* Sc9Zr4Al11 (Cmmm): r²SCAN average Sc Bader charge 1.22 e, average Zr Bader charge 0.53 e, average Al Bader charge -1.19 e
* Fr2GeOS2 (C2/m): r2SCAN+rVV10 magnitude of the O quadrupole coupling constant 5.77 MHz, O NQR frequency ν_NQR (highest line) 1.55 MHz
* PbS3 (P21/m), (001) surface, ending in S over S and S and, on the other side, ending in Pb over S: r2SCAN+rVV10 averaged surface energy E_surf 0.18 J m-2, E_cleav 23.1 meV Å⁻², average of the principal surface stresses (mean of both faces, tension positive) 0.0 N/m
* trigonal zirconium ditelluride (0001) deposited on trigonal hafnium ditelluride (0001): r2SCAN+rVV10 ideal work of separation 0.347 J m-2, shortest interatomic distance across the interface 3.98 Å, contact potential 0.153 eV
* CdGeP2 chalcopyrite: r2SCAN+rVV10 elongation ratio of the Wulff shape 1, Wulff shape flatness 1.01, area fraction of the dominant facet family in the Wulff shape 34 %, Wulff-averaged surface energy 0.90 J m-2, 5 nm particle formation energy 0.000 eV per atom, Wulff crystal sphericity 0.96
* LaPtO3 (Pbcm), (110) surface, outermost layer 2 O, subsurface La, from the bulk band edges: HSE surface ionization potential (IP) 5.3 eV
* Co2PtS4 (Fd-3m), for T = 600 K: r²SCAN Λ_median of heat-carrying phonons 38 nm, v_median of heat-carrying phonons 2.4 km/s, thermal-conductivity-weighted median phonon lifetime 13 ps
* ordered Si0.5Ge0.125Sn0.375 (R3m), -1% (0001) biaxial strain: r2SCAN+SOC D(E) averaged from about 0.2 eV below to about 0.2 eV above EF 0.177 states/eV per atom
* Ca3Ga2N4 (I4_1/acd): the study of doping limits (r2SCAN, against HSE06's band edges) p-type doping limit above the VBM 0.87 eV, n-type Fermi-level pinning position below the conduction band edge 0.99 eV, lower of the n-type and p-type doping limits 0.87 eV
* Er2Al (Pnma): r²SCAN shear modulus of elasticity 34.3 GPa, tensile modulus 86.5 GPa, Poisson ratio 0.26, D_calc 7.90 g cm⁻³, bulk modulus under hydrostatic loading 60.1 GPa, universal anisotropy factor AU 0.47; vs expt.: density 8.062 g/cm³ (X-ray density)
* Tl2Pd3PtS6 (P-3m1): r²SCAN thallium electric field gradient (Vzz) -17.1 ×10²¹ V/m², electric field gradient asymmetry η at the thallium nucleus 0.00, sulfur electric field gradient (Vzz) -5.13 ×10²¹ V/m², electric field gradient asymmetry η at the sulfur nucleus 0.52, magnitude of the S quadrupole coupling constant 8.61 MHz, S NQR frequency ν_NQR (highest line) 4.50 MHz
* La8Ir5Pt (I-4): r²SCAN formation energy from the elements -0.8 eV per atom